DFT results

r²SCAN gives LaIr3Ge2 (lanthanum iridium germanide) [P6/mmm, no. 191] a bulk modulus B of 194 GPa. PBEsol predicts that intermetallic Pd7In [Fm-3m, no. 225] has a bulk modulus B of 189 GPa. r²SCAN predicts that MgCo2Ge2 [I4/mmm] has a bulk modulus B of 127 GPa. PBEsol gives Zn2BeSTe2 [P63mc, no. 186] a bulk modulus B of 60 GPa.